First-principles data

Crystal; Symmetry; System; Functional; Result; measured
MgPd5; #65; under biaxial strain of +1.2% in the (001) plane; HSE06; "density of states within about 0.2 eV of the Fermi level 0.615 states/eV per atom; energy relative to the unstrained cell 1.578 meV/atom; mean in-plane stress, positive in tension 1.241 GPa"; -
TeO2; P21/c; -; r2SCAN+rVV10; "shear modulus 24 GPa; Young's modulus 59 GPa"; "TeO2 (P41212): Young's modulus 45 GPa; TeO2 (paratellurite, P41212): shear modulus 19 GPa (298 K, isotropic average)"
Ti4WRu3; #123; constrained to the Ti4WCo3 lattice; HSE06; lowest optical phonon at the zone centre (negative if imaginary) 87.27 cm⁻¹; -
ScFe3Si2; #191; -; r2SCAN; "shear modulus 105 GPa; Young's modulus 256 GPa; Poisson ratio 0.22; density 5.54 g/cm³; hydrostatic bulk modulus 151 GPa; universal anisotropy index 0.14"; -